DFT results

At the DFT (r2SCAN) level, MnRu4Ga2Ge6 (No. 98) shows a unit-cell volume (Z = 4) of 779.0 Å³. According to r2SCAN+U+rVV10, Cs2NiCl6 (Fm-3m) has a volume of the unit cell (Z = 4) of 1012 Å³. At the r2SCAN+rVV10 level, NaIn3Bi (Cm) shows a unit cell volume (10 atoms) of 268.3 Å³. At the DFT (r2SCAN) level, Ba3Ca2Nb4O15 (P3m1) shows a conventional cell volume of 330.6 Å³ and a number of formula units Z of 1. At the PET-MAD-S 1.6 (machine-learned potential) level, K2SCl6 (No. 12) shows a volume of the unit cell of 459.3 Å³ and a number of formula units Z of 2. According to PBE+U, EuAl2GeSn (No. 62) has a unit cell volume (Z = 4) of 508.8 Å³ and a volume per atom of 25.44 Å³. At the DFT (r2SCAN) level, Li2CdGeS3Se (No. 8) shows a unit cell volume (16 atoms) of 351.1 Å³ and a volume per atom of 21.94 Å³. At the hybrid DFT (HSE06) level, YRu2Ge2 (No. 139) shows a unit cell volume (10 atoms) of 175.2 Å³. According to r2SCAN-L, fluorite-type SrCl2 (No. 225) has a unit cell volume of 337.4 Å³ and a number of atoms in the cell of 12. According to DFT (r2SCAN), CdCr2Te4 (No. 227) has a unit cell volume of 1590 Å³, a number of atoms in the cell of 56 and a volume per atom of 28.39 Å³. At the AM05 level, RuPt (P4/mmm) shows a conventional cell volume (Z = 1) of 28.22 Å³. According to CHGNet 0.3.0 (machine-learned potential), SrCaAl2O6 (No. 123) has a volume of the conventional unit cell of 109.0 Å³ and a number of formula units Z of 1.